Gd3AlO6 (No. 36) by PBEsol ΔSCF => Stokes shift ΔS for Ce³⁺ ions 0.51 eV